Simulation summary

When CoNi<sub>2</sub>Al (R-3m) is calculated with PBEsol+DMFT, the Sommerfeld constant is 37.356 mJ/(mol K²).
When Mo<sub>2</sub>C (P-3m1) is calculated with PBEsol+DMFT, the Sommerfeld constant is 3.687 mJ/(mol K²). Experiment gives MoC0.5 (α-Mo2C, orthorhombic, Pbcn) a Sommerfeld coefficient of 3.41 mJ/(mol K²) (carbon ordered, low-temperature heat capacity).
When the (101) surface of ThCr2Si2-type NdCo₂P₂ (3.5-Å-thick slab) is calculated with PBEsol+DMFT, the Sommerfeld constant is 23.290 mJ/(mol K²).
When PtCo<sub>4</sub>Ni<sub>3</sub> (Pmm2) is calculated with PBEsol+DMFT, the Sommerfeld constant is 163.76 mJ/(mol K²).
We ran PBEsol+DMFT on Hf<sub>2</sub>CrIr<sub>2</sub>CuGa<sub>2</sub> (P-4m2) and found that its Sommerfeld constant is 58.360 mJ/(mol K²).
We ran PBEsol+DMFT on MnNiSi (Cm) and found that its Sommerfeld constant is 15.771 mJ/(mol K²).
We ran PBEsol+DMFT on LaFe2CoC (P4/mmm) and found that its Sommerfeld constant is 102.55 mJ/(mol K²).
We ran PBEsol+DMFT on Hf<sub>2</sub>TiAu<sub>9</sub> (P-3m1) and found that its Sommerfeld constant is 63.47 mJ/(mol K²).